* cadmium cyanamide (No. 166): HSEsol unit cell volume (hexagonal axes) 154.6 Å³, number of atoms in the cell 12, volume per atom 12.88 Å³
* Be1 Se2 Zn1 (No. 160): MACE-MPA-0 (machine-learned potential) cell volume (hexagonal axes, Z = 3) 247.8 Å³
* RbKBa5Nb8O26 (P4/mmm): r2SCAN volume of the conventional unit cell 644.1 Å³, number of atoms in the cell 41
* Br4 Ge2 I1 Tl1 (No. 140): r2SCAN unit cell volume 1073 Å³, number of formula units Z 4
* Al3 In1 O6 (No. 12): PBEsol volume of the conventional unit cell 394.5 Å³, number of formula units Z 4, volume per atom 9.863 Å³
* fcc Ir (Fm-3m): r2SCAN unit cell volume 56.80 Å³, number of atoms in the cell 4
* Al2 As1 P1 (No. 160): PBE unit cell volume (hexagonal axes) 266.5 Å³, number of formula units Z 3
* C2 Nb1 Ta1 (No. 99): PBEsol volume of the unit cell 131.8 Å³, number of formula units Z 3
* O2 S3 Se1 Te2 Zn8 (No. 25): MACE-MPA-0 (machine-learned potential) conventional cell volume 322.8 Å³, number of atoms in the cell 16, volume per atom 20.17 Å³
* K2 Sb2 Th1 (No. 164): r2SCAN cell volume V 189.9 Å³, number of formula units Z 1
* Fe3 N1 Rh1 (No. 221): PET-OMat-S (machine-learned potential) volume of the unit cell 56.26 Å³, number of atoms in the cell 5, volume per atom 11.25 Å³
* S7 Sb2 (No. 2): r²SCAN+D3(BJ) volume of the conventional unit cell 474.0 Å³, number of formula units Z 2, volume per atom 26.33 Å³
* Al4 N3 P1 (No. 156): LDA volume of the unit cell (Z = 1) 97.81 Å³, volume per atom 12.23 Å³
* Ba2 Ca1 Cr1 O6 (No. 46): r²SCAN+U cell volume 650.0 Å³, number of formula units Z 4
* lithium metagermanate (No. 36): HSEsol unit-cell volume (24 atoms) 248.6 Å³
* LiTa6O15 (Pmc21): r2SCAN conventional cell volume (Z = 2) 584.8 Å³